Computed values

SbOCl [P21/c, no. 14] by r2SCAN => unit-cell volume 827.6 Å³, number of formula units Z 12
ZnIrPt2 [Cmmm, no. 65] by r2SCAN => cell volume 116.0 Å³, number of atoms in the cell 8, volume per atom 14.50 Å³
AgTmSe2 [P212121, no. 19] by r2SCAN => unit cell volume (Z = 4) 386.1 Å³, volume per atom 24.13 Å³
Sb2OSeS [P1, no. 1] by HSE06 (remark: doubtful: the cells may differ in a second way, such as a distortion that only some of them made, so their differences needn't come from the stated change) => unit-cell volume 254.7 Å³, number of formula units Z 2, volume per atom 25.47 Å³
BC2N [R3m, no. 160] by r2SCANh => unit cell volume (hexagonal axes, 12 atoms) 69.36 Å³
PbHgF6 [R-3, no. 148] by PBEsol => volume of the conventional unit cell (hexagonal axes, 24 atoms) 391.4 Å³
1T-TiSe2 by PBE+D3(BJ) => volume of the unit cell 61.38 Å³, number of formula units Z 1
Mo7Ti [P2/m, no. 10] by PBE => volume of the unit cell 126.3 Å³, number of formula units Z 1
MoCd7Sn8Sb8As8 [P1] by r2SCANh => volume of the unit cell (32 atoms) 989.1 Å³
Hf2NbTe2 [I4/mmm] by rVV10 => unit cell volume 248.6 Å³, number of formula units Z 2
AlIn3P4 [Amm2, no. 38] by LDA => unit cell volume 377.3 Å³, number of formula units Z 2
ZnCdGeO4 [Pmma, no. 51] by LDA => volume of the conventional unit cell (Z = 2) 159.6 Å³, volume per atom 11.40 Å³
HgPd8K3 [P63/mmc, no. 194] by r2SCAN => conventional cell volume (Z = 2) 475.4 Å³
WFeIrRh [I-4m2] by HSE06 => cell volume V (Z = 2) 111.9 Å³, volume per atom 13.98 Å³
Pb5Si4C3 [Pm] by PBEsol => conventional cell volume (Z = 1) 271.8 Å³
RuTiCN [I-4m2, no. 119] by vdW-DF3-opt1 => conventional cell volume (16 atoms) 155.1 Å³